{"compound": "GeP", "space_group": "C2/m", "method": "PBE+D3(BJ)", "unit-cell volume (24 atoms) [Å³]": 474.4}
{"compound": "Sr₂CuInO₃Se", "space_group": "P4/nmm", "method": "PBEsol", "unit cell volume (Z = 2) [Å³]": 263.9}
{"compound": "Hf₂MoSi₆", "space_group": "C222", "method": "AM05", "volume of the conventional unit cell [Å³]": 265.4, "number of formula units Z": 2}
{"compound": "3C-silicon carbide", "method": "PBE", "cell volume [Å³]": 83.90, "number of atoms in the cell": 8}
{"compound": "Y₅LiS₈", "space_group": "I4̄", "method": "HSE06", "conventional cell volume (28 atoms) [Å³]": 566.0, "volume per atom [Å³]": 20.21}
{"compound": "NaKAuP", "space_group": "Ama2", "method": "MACE-MPA-0 (machine-learned potential)", "conventional cell volume (Z = 4) [Å³]": 413.4, "volume per atom [Å³]": 25.84}
{"compound": "Sr(OH)2·H2O", "space_group": "Cm", "method": "r2SCAN+rVV10", "volume of the unit cell [Å³]": 163.5, "number of formula units Z": 2, "volume per atom [Å³]": 10.22}
{"compound": "NiPt₄Te₄", "space_group": "P2/m", "method": "r2SCAN", "unit cell volume [Å³]": 188.6, "number of atoms in the cell": 9}
{"compound": "ThCu₅", "space_group": "F4̄3m", "method": "r2SCAN", "conventional cell volume [Å³]": 359.3, "number of atoms in the cell": 24, "volume per atom [Å³]": 14.97}
{"compound": "Zn₄SSe₂Te", "space_group": "Pm", "method": "Stillinger-Weber (force field)", "unit cell volume [Å³]": 188.4, "number of formula units Z": 1}
{"compound": "Sr2ScO3F", "space_group": "P4/nmm", "method": "SevenNet-0+D3(BJ) (machine-learned potential)", "unit cell volume [Å³]": 212.4, "number of atoms in the cell": 14}
{"compound": "Cd₄FeOTe₃Se", "space_group": "P1", "method": "r2SCAN", "cell volume [Å³]": 279.3, "number of formula units Z": 1}